{"formula": "PdCuAuZn", "sg": "F-43m", "xc": "r²SCAN", "energy above hull [meV/atom]": 39, "cohesive energy [eV/atom]": 3.51, "states at Fermi level [per eV per atom]": 0.33, "unenhanced Sommerfeld coefficient [mJ/(mol K²)]": 3.08, "density [g/cm³]": 12.61, "formation energy with spin-orbit coupling [eV/atom]": -0.293}
{"formula": "Ta3Al", "sg": "Cmcm, orthorhombic", "xc": "r²SCAN", "energy above hull [meV/atom]": 38, "cohesive energy [eV/atom]": 7.06, "states at Fermi level [per eV per atom]": 0.40, "unenhanced Sommerfeld coefficient [mJ/(mol K²)]": 3.76, "density [g/cm³]": 13.64, "formation energy with spin-orbit coupling [eV/atom]": -0.199, "experimental value": "Ta3Al (phase not stated): formation enthalpy -37.2 kJ/mol (298 K, Knudsen effusion mass spectrometry)"}
{"formula": "ZnV2Ga4", "sg": "I4/mmm", "xc": "PBEsol+DMFT", "electronic heat capacity coefficient γ [mJ/(mol K²)]": 12.292}
{"formula": "Mg14HfNb", "sg": "Amm2, orthorhombic", "xc": "r²SCAN", "energy above hull [meV/atom]": 97, "cohesive energy [eV/atom]": 2.20, "states at Fermi level [per eV per atom]": 0.51, "unenhanced Sommerfeld coefficient [mJ/(mol K²)]": 19.4, "density [g/cm³]": 2.90, "formation energy with spin-orbit coupling [eV/atom]": 0.096}